| formula | symmetry | theory | result | observed |
|---|---|---|---|---|
| half-Heusler LiGaSn | F-43m | DFT-r2SCAN | density 4.98 g/cm³; cohesive energy 2.81 eV/atom; states at Fermi level 0.03 per eV per atom | - |
| silver phosphate | Ccc2 | DFT-r2SCAN | density 6.37 g/cm³; cohesive energy 4.14 eV/atom | Ag3PO4 (P-43n): density 6.37 g/cm³ |
| Rb2NaScCl6 | Fm-3m | r2SCAN+rVV10 | density 2.77 g/cm³; energy above competing phases -11 meV/atom; cohesive energy 3.91 eV/atom | - |
| Ni2RhTiO6 | R3 | DFT-r2SCAN | density 6.10 g/cm³; energy above competing phases 35 meV/atom; cohesive energy 5.37 eV/atom; states at Fermi level 0.30 per eV per atom | - |
| Ta3B8 | Cmmm | DFT-r2SCAN | density 9.93 g/cm³; cohesive energy 7.30 eV/atom; states at Fermi level 0.17 per eV per atom | - |
| AlCrO3 | R-3 | r2SCAN+rVV10 | density 4.67 g/cm³; energy above competing phases 17 meV/atom; cohesive energy 6.12 eV/atom | - |
| pyrite-type SiAs2 | Pa-3 | DFT-r2SCAN | density 5.32 g/cm³; energy above competing phases 146 meV/atom; cohesive energy 3.44 eV/atom; states at Fermi level 0.15 per eV per atom | SiAs2 (Pbam): density 4.3 g/cm³ |
| InAlTe3 | Cc | DFT-r2SCAN | density 4.94 g/cm³; energy above competing phases 10 meV/atom; cohesive energy 3.06 eV/atom | - |
| Cr2SeS2 | P-1 | DFT-r2SCAN | density 4.51 g/cm³; energy above competing phases 8 meV/atom; cohesive energy 4.05 eV/atom | - |
| CsPbBiS3 | P21/m | r2SCAN+rVV10 | density 6.15 g/cm³; energy above competing phases 2 meV/atom; cohesive energy 3.46 eV/atom | - |
| ordered Ga0.125Al0.875 | P4/mmm | DFT-r2SCAN | density 3.36 g/cm³; cohesive energy 3.48 eV/atom; states at Fermi level 0.342 per eV per atom | - |
| Th2OsSi3 | P6/mmm | DFT-r2SCAN | density 9.89 g/cm³; cohesive energy 6.46 eV/atom; states at Fermi level 0.33 per eV per atom | - |
| SrCaCu4S4 | P-3m1 | r2SCAN+rVV10 | density 4.82 g/cm³; energy above competing phases 29 meV/atom; cohesive energy 4.40 eV/atom | - |
| Y2Co9Ni8 | R-3m | DFT-r2SCAN | density 8.29 g/cm³; energy above competing phases 29 meV/atom; cohesive energy 4.77 eV/atom; states at Fermi level 0.73 per eV per atom | - |
| TlIn5S8 | C2/m | DFT-r2SCAN | density 5.14 g/cm³; energy above competing phases 8 meV/atom; cohesive energy 3.44 eV/atom | - |
| KAg2As | I4/mmm | DFT-r2SCAN | density 4.78 g/cm³; energy above competing phases 61 meV/atom | - |